Simulation summary

Formula	Symmetry	Theory	Result
Rb2K5O2I3	I4/mmm	r2SCAN+rVV10	field gradient Vzz (Rb) -8.01 ×10²¹ V/m²; field gradient's asymmetry (Rb) 0.00; quadrupole coupling size (Rb) 25.9 MHz; highest NQR line (Rb) 12.9 MHz; field gradient Vzz (O) -0.23 ×10²¹ V/m²; field gradient's asymmetry (O) 0.00
RaSr₄Cl₁₀	R3̄m	r2SCAN+rVV10	field gradient Vzz (Ra) 1.15 ×10²¹ V/m²; field gradient's asymmetry (Ra) 0.00
YInPo₂	R3̄m	r2SCAN+rVV10	field gradient Vzz (Y) -0.78 ×10²¹ V/m²; field gradient's asymmetry (Y) 0.00; field gradient Vzz (In) -0.92 ×10²¹ V/m²; field gradient's asymmetry (In) 0.00; quadrupole coupling size (In) 17.1 MHz; highest NQR line (In) 2.85 MHz
BaSr₂AsN	P4/mmm	r2SCAN+rVV10	field gradient Vzz (Ba) -32.2 ×10²¹ V/m²; field gradient's asymmetry (Ba) 0.00; quadrupole coupling size (Ba) 184 MHz; highest NQR line (Ba) 91.8 MHz; field gradient Vzz (Sr) -23.5 ×10²¹ V/m²; field gradient's asymmetry (Sr) 0.00
Pt₂NiAl	I4/mmm	r2SCAN	field gradient Vzz (Ni) -8.56 ×10²¹ V/m²; field gradient's asymmetry (Ni) 0.11; quadrupole coupling size (Ni) 33.5 MHz; highest NQR line (Ni) 16.8 MHz; field gradient Vzz (Al) 0.66 ×10²¹ V/m²; field gradient's asymmetry (Al) 0.87
SrRhSb	P2₁/c	r2SCAN+rVV10	field gradient Vzz (Sb) -17.3 ×10²¹ V/m²; field gradient's asymmetry (Sb) 1; quadrupole coupling size (Sb) 227 MHz; highest NQR line (Sb) 60.1 MHz
ScFe₄Si₂	Pnnm	r2SCAN	field gradient Vzz (Sc) 1.49 ×10²¹ V/m²; field gradient's asymmetry (Sc) 0.99; quadrupole coupling size (Sc) 7.91 MHz; highest NQR line (Sc) 1.52 MHz; field gradient Vzz (Si) 2.58 ×10²¹ V/m²; field gradient's asymmetry (Si) 0.18
La₃P₂Te	Immm	r2SCAN+rVV10	field gradient Vzz (P) 1.32 ×10²¹ V/m²; field gradient's asymmetry (P) 0.33; field gradient Vzz (Te) -4.89 ×10²¹ V/m²; field gradient's asymmetry (Te) 0.09
Rb₅CuO₂Te	P4/mmm	r2SCAN+rVV10	field gradient Vzz (Cu) -10.0 ×10²¹ V/m²; field gradient's asymmetry (Cu) 0.00; quadrupole coupling size (Cu) 53.4 MHz; highest NQR line (Cu) 26.7 MHz; field gradient Vzz (O) 5.59 ×10²¹ V/m²; field gradient's asymmetry (O) 0.00
Y4GaCBi	Cmcm	r2SCAN	field gradient Vzz (Ga) -3.23 ×10²¹ V/m²; field gradient's asymmetry (Ga) 0.06; quadrupole coupling size (Ga) 13.4 MHz; highest NQR line (Ga) 6.68 MHz; field gradient Vzz (C) 1.08 ×10²¹ V/m²; field gradient's asymmetry (C) 0.15
lecontite (NH₄NaSO₄·2H₂O)	-	r2SCAN+rVV10	field gradient Vzz (Na) 0.65 ×10²¹ V/m²; field gradient's asymmetry (Na) 0.81; quadrupole coupling size (Na) 1.64 MHz; highest NQR line (Na) 0.903 MHz; field gradient Vzz (N) 0.132 ×10²¹ V/m²; field gradient's asymmetry (N) 0.81
K₂FeP₂S₆	P2₁/c	r2SCAN	field gradient Vzz (P) -1.37 ×10²¹ V/m²; field gradient's asymmetry (P) 0.35